DFT results

YbZn2(PO4)2 in P-1, No. 2 / r2SCAN / unit-cell volume (Z = 2) 331.8 Å³
Ta5C3P2 in R-3m / r²SCAN+SOC / unit-cell volume (hexagonal axes) 386.5 Å³ / number of formula units Z 3 / volume per atom 12.88 Å³
monoclinic sodium antimony disulfide in C2/c, No. 15 / r2SCAN / unit-cell volume 389.6 Å³ / number of formula units Z 4
Nb5SiB2 in I4/mcm, No. 140 / r2SCAN / unit-cell volume 454.4 Å³ / number of atoms in the cell 32